non-crystalline silicon-nitrogen-oxygen (36.4 at.% Si, 18.2 at.% N and 45.5 at.% O), H_N, site-averaged; hybrid DFT (HSE06) (remark: this method failed its lab check in oxides; a learned potential made the glass; HSE06 spreads holes too much in silica); effective correlation energy U (charge +1): -0.46 eV
amorphous La2O3, interstitial Ca, mean over sites; hybrid DFT (HSE06) (remark: this method failed its lab check; a learned potential made the glass; only 2 of 4 sites gave a value); effective correlation energy U (charge +1): 0.52 eV